First-principles data

Compound & System & Theory & Strain energy [meV per atom] & Mean in-plane 2D stress (positive = tensile) [N/m] \\
\hline
Sn₃S₄Se₂ & 2D sheet, +0.75% biaxial strain in its plane & PET-MAD-S 1.6 (machine-learned potential) & 1.304 & 0.684 \\